[DFT (r2SCAN)] hafnium iron silicide (HfFeSi) (Pnma): average self-force constant of Hf = 209 N/m, average self-force constant of Fe = 160 N/m, average self-force constant of Si = 213 N/m
[DFT (r2SCAN)] BBaFO3Zn (P-6): average self-force constant of Ba = 93 N/m, average self-force constant of Zn = 189 N/m, average self-force constant of B = 627 N/m, average self-force constant of O = 320 N/m, average self-force constant of F = 62 N/m
[r²SCAN+rVV10] palladium gold fluoride (PdAuF6) (P-1): average self-force constant of Pd = 698 N/m, average self-force constant of Au = 233 N/m, average self-force constant of F = 135 N/m
[r²SCAN+U] CrO8RbS2 (P-3): average self-force constant of Rb = 32 N/m, average self-force constant of Cr = 368 N/m, average self-force constant of S = 1224 N/m, average self-force constant of O = 376 N/m
[r²SCAN+U] indium vanadium fluoride (InVF4) (C2/c): average self-force constant of In = 37 N/m, average self-force constant of V = 376 N/m, average self-force constant of F = 110 N/m
[DFT (r2SCAN)] L12 ScPt3 (Pm-3m): average self-force constant of Sc = 142 N/m, average self-force constant of Pt = 179 N/m
[r²SCAN+rVV10] vacancy-ordered double perovskite Br6Cs2Pt: average self-force constant of Cs = 29 N/m, average self-force constant of Pt = 333 N/m, average self-force constant of Br = 77 N/m
[DFT (r2SCAN)] iron vanadium selenide (Fe3VSe4) (P-4): average self-force constant of Fe = 129 N/m, average self-force constant of V = 240 N/m, average self-force constant of Se = 147 N/m
[DFT (r2SCAN)] Ba2SrIn2O6 (I4/mmm): average self-force constant of Ba = 92 N/m, average self-force constant of Sr = 112 N/m, average self-force constant of In = 297 N/m, average self-force constant of O = 131 N/m
[DFT (r2SCAN)] rubidium lithium hafnium sulfide (RbLiHfS3) (Cmcm): average self-force constant of Rb = 30 N/m, average self-force constant of Li = 81 N/m, average self-force constant of Hf = 160 N/m, average self-force constant of S = 116 N/m
[DFT (r2SCAN)] epsilon-Cu15Si4: average self-force constant of Cu = 112 N/m, average self-force constant of Si = 140 N/m
[DFT (r2SCAN)] CuO10P2Ti2 (P21/c): average self-force constant of Cu = 203 N/m, average self-force constant of Ti = 424 N/m, average self-force constant of P = 986 N/m, average self-force constant of O = 331 N/m